## Lu2Rh6B in Fm-3m
r²SCAN results
volume of the conventional unit cell: 529.6 Å³
number of atoms in the cell: 36
volume per atom: 14.71 Å³

## orthorhombic TaNb<sub>2</sub>WO<sub>8</sub> in Cmm2
GGA-PBEsol results
unit-cell volume (24 atoms): 276.4 Å³
volume per atom: 11.52 Å³

## Na2SnO3 in Cmcm
MACE-MPA-0 (machine-learned potential) results
volume of the conventional unit cell: 369.3 Å³
number of atoms in the cell: 24
volume per atom: 15.39 Å³

## tetragonal ZrVMoGa<sub>4</sub> in I-4m2
PET-OMat-S (machine-learned potential) results
cell volume V (14 atoms): 224.4 Å³

## triclinic C<sub>7</sub>H<sub>10</sub>Se<sub>5</sub> in P1
rVV10 results
volume of the unit cell (Z = 1): 286.2 Å³

## triclinic Pd<sub>2</sub>Pt<sub>8</sub>As<sub>3</sub>Se<sub>5</sub> in P1
r²SCAN results
unit cell volume: 335.0 Å³
number of formula units Z: 1

## tetragonal Ir<sub>8</sub>Co in I4/mmm
HSE results
conventional cell volume (18 atoms): 244.7 Å³

## tetragonal ZrTaV<sub>2</sub>Ge<sub>2</sub> in P4mm
PET-OMat-S (machine-learned potential) results
conventional cell volume: 97.08 Å³
number of formula units Z: 1

## GeI2 in P63mc
r²SCAN+rVV10 results
cell volume: 213.4 Å³
number of formula units Z: 2
volume per atom: 35.56 Å³

## Tl5HF4 in C2/m
GGA-PBEsol results
conventional cell volume: 407.4 Å³
number of formula units Z: 2
volume per atom: 20.37 Å³

## monoclinic TlAuTe<sub>3</sub> in P2<sub>1</sub>/m
r²SCAN+rVV10 results
unit cell volume: 317.9 Å³
number of atoms in the cell: 10

## Cs2RbCd2Cl7 in I4/mmm
r²SCAN+rVV10 results
volume of the unit cell: 733.0 Å³
number of formula units Z: 2